Calculated properties

PBEsol+DMFT run on MoVSb4 (space group Cm, #8) finished: largest lasting moment of a d shell in the paramagnet = 0.473 μB, largest instantaneous moment of a d shell = 1.991 μB, mass enhancement of the quasiparticles = 1.341
PBEsol+DMFT run on Ga3Co2Mg2 (space group C2/m, #12), +2% equibiaxial strain in (001) finished: largest lasting moment of a d shell in the paramagnet = 0.216 μB, largest instantaneous moment of a d shell = 1.348 μB, mass enhancement of the quasiparticles = 1.363
PBEsol+DMFT run on Ni2Y2Te (space group P-6m2, #187), +1% equibiaxial strain in (0001) finished: largest lasting moment of a d shell in the paramagnet = 0.108 μB, largest instantaneous moment of a d shell = 1.009 μB, mass enhancement of the quasiparticles = 1.230
PBEsol+DMFT run on Mn3Nb2Ti (space group P4/mmm, #123) finished: largest lasting moment of a d shell in the paramagnet = 0.260 μB, largest instantaneous moment of a d shell = 1.886 μB, mass enhancement of the quasiparticles = 1.361
PBEsol+DMFT run on Al3CoAg2Mo2 (space group P4mm, #99) finished: largest lasting moment of a d shell in the paramagnet = 0.743 μB, largest instantaneous moment of a d shell = 1.852 μB, mass enhancement of the quasiparticles = 1.594
PBEsol+DMFT run on ReTiSTe3 (space group P3m1, #156) finished: largest lasting moment of a d shell in the paramagnet = 0.117 μB, largest instantaneous moment of a d shell = 1.550 μB, mass enhancement of the quasiparticles = 1.056
PBEsol+DMFT run on Li8Cr (space group I4/mmm, #139) finished: largest lasting moment of a d shell in the paramagnet = 4.801 μB, largest instantaneous moment of a d shell = 4.823 μB
PBEsol+DMFT run on Cr2ZnGeO6 (space group R3, #146), germanium-site tin, sublattice concentration 1/4 finished: largest lasting moment of a d shell in the paramagnet = 2.939 μB, largest instantaneous moment of a d shell = 3.069 μB
PBEsol+DMFT run on RuGa2 (space group Fddd), -1% biaxial strain in the (100) plane finished: largest lasting moment of a d shell in the paramagnet = 0.028 μB, largest instantaneous moment of a d shell = 1.457 μB
PBEsol+DMFT run on L12-ordered NiPt3 finished: largest lasting moment of a d shell in the paramagnet = 0.478 μB, largest instantaneous moment of a d shell = 1.075 μB, mass enhancement of the quasiparticles = 1.743
PBEsol+DMFT run on Pd2PtMn3 (space group P4/mmm, #123) (remark: not the ground state) finished: largest lasting moment of a d shell in the paramagnet = 3.939 μB, largest instantaneous moment of a d shell = 4.033 μB
PBEsol+DMFT run on Pd2Pt (space group Cmcm, #63) finished: largest lasting moment of a d shell in the paramagnet = 0.090 μB, largest instantaneous moment of a d shell = 0.759 μB, mass enhancement of the quasiparticles = 1.100
PBEsol+DMFT run on Rh2K2SeS3 (space group Cm, #8) finished: largest lasting moment of a d shell in the paramagnet = 0.000 μB, largest instantaneous moment of a d shell = 1.161 μB
PBEsol+DMFT run on AlFe7N2 (space group P4/mmm, #123) finished: largest lasting moment of a d shell in the paramagnet = 2.706 μB, largest instantaneous moment of a d shell = 2.879 μB
PBEsol+DMFT run on HfCrF6 (space group R-3, #148) finished: largest lasting moment of a d shell in the paramagnet = 3.917 μB, largest instantaneous moment of a d shell = 3.941 μB
PBEsol+DMFT run on MnAl (space group Pm-3m), -0.5% biaxial strain in the (110) plane finished: largest lasting moment of a d shell in the paramagnet = 2.398 μB, largest instantaneous moment of a d shell = 2.855 μB
PBEsol+DMFT run on A15 V3Ga (space group Pm-3n), -1.5% biaxial strain in the (001) plane finished: largest lasting moment of a d shell in the paramagnet = 0.434 μB, largest instantaneous moment of a d shell = 1.925 μB, mass enhancement of the quasiparticles = 1.380
PBEsol+DMFT run on γ-manganese(IV) oxide(001) slab (space group C2/m, #12), 6.0 Å thin film (remark: not the ground state) finished: largest lasting moment of a d shell in the paramagnet = 2.910 μB, largest instantaneous moment of a d shell = 3.111 μB
PBEsol+DMFT run on AgNi2Mg6 (space group C2/m, #12) finished: largest lasting moment of a d shell in the paramagnet = 0.056 μB, largest instantaneous moment of a d shell = 0.848 μB, mass enhancement of the quasiparticles = 1.125